First-principles data

We ran r2SCAN meta-GGA on Ba₅Eu₈Zn₄O₂₁ (I4/m, #87) and found that its net magnetic moment is 1.26 μB per atom.

We ran r2SCAN meta-GGA on LiMnTe₂ (I4̄2d, #122) and found that its net magnetic moment is 1.00 μB per atom.

We ran r2SCAN meta-GGA on Sc3ZrB8 (P6/mmm) and found that its net magnetic moment is 0.00 μB per atom.

We ran r2SCAN+U on cubic CeO₂ and found that its net magnetic moment is 0.00 μB per atom.

We ran r2SCAN+U on AgNi₂AuO₄ (P6̄m2, #187) and found that its net magnetic moment is 0.26 μB per atom.

We ran DFT (PBEsol) on VCr3Se3S3 (P1) (remark: not the ground state) and found that its net magnetic moment is 0.98 μB per atom.

When Pd2CuGa (P4/mmm) is calculated with r2SCAN meta-GGA, the net magnetic moment is 0.00 μB per atom.

We ran r2SCAN meta-GGA on Fe2Al2Si3 (P1) and found that its net magnetic moment is 0.00 μB per atom.

We ran r2SCAN meta-GGA on Ag2CuPtO4 (P2/m) and found that its net magnetic moment is 0.00 μB per atom.

When Cu₂MnZrTe₄ (Fmm2, #42) is calculated with WC, the net magnetic moment is 0.00 μB per atom.

When SrInI₂F (P4/nmm, #129) is calculated with optB86b-vdW, the net magnetic moment is 0.00 μB per atom.

When Nb₅Te₈ (P312, #149) is calculated with r2SCAN+rVV10, the net magnetic moment is 0.03 μB per atom.